InCd2CuSe4 (I-42m)
functional: r²SCAN
unit cell volume: 426.1 Å³
number of formula units Z: 2
volume per atom: 26.63 Å³

Sn3AlZn4Sr2 (P-4m2)
functional: PET-MAD-S 1.6 (machine-learned potential)
conventional cell volume (10 atoms): 231.0 Å³

ordered Ga0.5Al0.5N (P3m1)
functional: PBE
unit cell volume: 44.89 Å³
number of atoms in the cell: 4

SnPt6Hf (P4/mmm)
functional: r²SCAN
unit-cell volume: 129.7 Å³
number of atoms in the cell: 8

ordered Sn0.625Ge0.375 (P-43m)
functional: PBE
unit cell volume (8 atoms): 254.3 Å³

Sn4CuPd2 (R-3m)
functional: HSE06
unit cell volume (hexagonal axes): 436.6 Å³
number of atoms in the cell: 21
volume per atom: 20.79 Å³

SrScAu4Zn2 (R-3m)
functional: r²SCAN
volume of the conventional unit cell (hexagonal axes, Z = 3): 490.1 Å³
volume per atom: 20.42 Å³

Cd2ZnSeTe2 (Cmc21)
functional: PBEsol+D3(BJ)
volume of the conventional unit cell: 686.3 Å³
number of atoms in the cell: 24

Ru2YBC (Cmcm)
functional: r²SCAN
cell volume: 265.8 Å³
number of formula units Z: 4

SnNb5 (Cmmm)
functional: PET-MAD-S 1.6 (machine-learned potential)
unit-cell volume (Z = 2): 223.4 Å³
volume per atom: 18.62 Å³

NiSi2 (nickel disilicide) (Fm-3m)
functional: PBEsol
conventional cell volume (12 atoms): 157.4 Å³

DyVO4 (I41/amd)
functional: r²SCAN
conventional cell volume: 318.5 Å³
number of formula units Z: 4